{"compound": "K₂Na₄Co₂O₅", "space_group": "P4₂/mnm, tetragonal", "method": "r2SCAN+U", "n-type DOS effective mass [mₑ]": 0.67, "conduction band effective density of states Nc at 300 K [cm^-3]": 1.4e+19, "separation between the lowest conduction band and the next one of the same spin [eV]": 0.49, "hole DOS effective mass [mₑ]": 28, "VB effective density of states at 300 K [cm^-3]": 3.6e+21, "energy separation to the next valence band of the same spin [eV]": 0.00}
{"compound": "C₆H₄N₂O₆", "space_group": "P2₁/c, monoclinic", "method": "r2SCAN+rVV10", "n-type DOS effective mass [mₑ]": 13, "conduction band effective density of states Nc at 300 K [cm^-3]": 1.1e+21, "splitting between the lowest and second-lowest conduction bands [eV]": 0.00, "hole eff. mass [mₑ]": 3.0, "hole DOS effective mass [mₑ]": 4.9, "VB effective density of states at 300 K [cm^-3]": 2.8e+20}
{"compound": "BaMg₂P₂", "space_group": "P-3m1, trigonal", "method": "r2SCAN+rVV10", "n-type DOS effective mass [mₑ]": 1.3, "conduction band effective density of states Nc at 300 K [cm^-3]": 3.7e+19, "splitting between the lowest and second-lowest conduction bands [eV]": 1.87, "hole eff. mass [mₑ]": 0.70, "hole DOS effective mass [mₑ]": 1.7, "VB effective density of states at 300 K [cm^-3]": 5.6e+19}
{"compound": "In3GaF6", "space_group": "Fmmm", "method": "r²SCAN", "n-type DOS effective mass [mₑ]": 1.2, "conduction band effective density of states Nc at 300 K [cm^-3]": 3.4e+19, "splitting between the lowest and second-lowest conduction bands [eV]": 1.81, "hole eff. mass [mₑ]": 0.68, "hole DOS effective mass [mₑ]": 2.6, "VB effective density of states at 300 K [cm^-3]": 1e+20}